Task: estimate the DFT-r2SCAN result for InSbTe2 (C2/m).
Answer: volume of the unit cell 256.6 Å³ and number of formula units Z 2

Q: What does DFT-PBE give for ilmenite NaBiO3 (R-3)?
A: The cell volume V (hexagonal axes) is 453.6 Å³ and the number of formula units Z is 6.

Task: estimate the DFT-r2SCAN result for La₂MnAlS₆ (P2₁/c).
Answer: unit cell volume 422.4 Å³, number of atoms in the cell 20 and volume per atom 21.12 Å³

Q: What does DFT-PBEsol give for Cd5SSe3Te (R3m)?
A: The cell volume V (hexagonal axes) is 682.2 Å³ and the number of atoms in the cell is 30.

Task: estimate the DFT-r2SCAN result for Na₂Mn(SO₄)F₂ (C2/m).
Answer: unit cell volume (Z = 4) 498.4 Å³ and volume per atom 12.46 Å³

Q: What does DFT-PBE give for CsSr2TaNb2O8S2 (P4/mmm)?
A: The cell volume V (Z = 1) is 276.6 Å³.

Q: What does BLYP give for hexagonal LaBr₃?
A: The cell volume is 277.4 Å³ and the number of atoms in the cell is 8.

Q: What does PET-OMat-S (machine-learned potential) give for RuRhCdSn (F4̄3m)?
A: The unit-cell volume is 268.2 Å³ and the number of atoms in the cell is 16.